Task: estimate the r²SCAN result for the interchange of one Al atom and one Mn atom in Mn₃CoAl₄ in #123 (charge: 0).
Answer: energy to exchange two nearby atoms 1.00 eV